DFT results

Within r2SCAN meta-GGA, the point defect Pt_Cu in CuNb4Si in P4/mcc (substitution level 1/4) is found to have an a of 6.261 Å, a c of 5.008 Å, an avg. dopant–NN distance (10 neighbors) of 2.668 Å and a lattice volume change on a per-atom basis of 1.249 %.
Within r2SCAN meta-GGA, Pb substituting for Al in Ga3AlP4 in C2221 (1 in 8) is found to have an a of 10.97 Å, a cell parameter along the b axis of 10.97 Å, a c of 5.478 Å, an avg. dopant–NN distance (4 neighbors) of 2.651 Å and a lattice volume change on a per-atom basis of 1.341 %.